Q: What does DFT-PBEsol give for C8HfSi4Zr3 (Cm, no. 8)?
A: The cell volume V (32 atoms) is 405.1 Å³.